| compound | symmetry | functional | result |
|---|---|---|---|
| tetragonal LaY4 | I4/m | DFT-r2SCAN | E_hull 75 meV/atom; cohesive energy 4.01 eV per atom; total density of states (TDOS) at E_F 1.27 per eV per atom; band value of the electronic specific heat coefficient 14.90 mJ/(mol K²); crystallographic density D_x 4.78 g cm⁻³ |
| tetragonal HgPd4F12 | I4/mmm | DFT-r2SCAN | E_hull 36 meV/atom; cohesive energy 3.06 eV per atom; total density of states (TDOS) at E_F 0.09 per eV per atom; band value of the electronic specific heat coefficient 3.7 mJ/(mol K²); crystallographic density D_x 5.50 g cm⁻³; formation enthalpy with spin-orbit coupling -1.445 eV per atom |
| orthorhombic SrCaCuGe3 | Fmmm | DFT-r2SCAN | E_hull 1 meV/atom; cohesive energy 3.84 eV per atom; total density of states (TDOS) at E_F 0.15 per eV per atom; band value of the electronic specific heat coefficient 2.10 mJ/(mol K²); crystallographic density D_x 4.99 g cm⁻³ |
| TiMo3Sn2 | P3m1 | PET-MAD, harmonic, on a structure that the potential relaxed and DFT didn't | ω_upper/ω_lower of the lowest phonon gap (MLIP, 1 if none) 1; MLIP zero-point energy E_ZPE 31.1 meV/atom; vibrational entropy at 298 K by a learned potential 204.0 J/(mol K) |